Computed values

| Formula | Space group | Functional | Result |
|---|---|---|---|
| K₆AsI₃ | R3̄ | PBE | theoretical density 2.07 g/cc; energy relative to the most stable decomposition products 48 meV atom⁻¹; cohesive energy 2.20 eV per atom |
| Cu₂SrO₃ | Cmmm | r2SCAN linear response | linear-response magnon bandwidth W 424 meV; Weiss constant θ from linear-response J_ij -304 K; magnon velocity from linear response 223.5 km s⁻¹ |